Crystal & Theory & Volume of the unit cell [Å³] & Number of formula units Z & Volume per atom [Å³] \\
\hline
rock salt stannous sulfide & PBEsol & 193.1 & 4 & 24.13 \\